Crystal  Space group  Functional  Result  measured
orthorhombic Ag2S  Ama2  r²SCAN  energy above hull 40 meV/atom; cohesive energy 2.98 eV/atom; density 6.10 g/cm³  Ag2S (P21/c): cohesive energy 3.03 eV per atom (heats of formation); Ag2S (α, monoclinic, P21/c): density 7.3 g/cm³
triclinic C14H8Ag2N8  P-1  r²SCAN+rVV10  gap slope with pressure -100 meV/GPa; calculated gap slope with log volume 1.38 eV; calculated least direct gap slope with log volume 1.33 eV; hydrostatic bulk modulus 13.8 GPa  -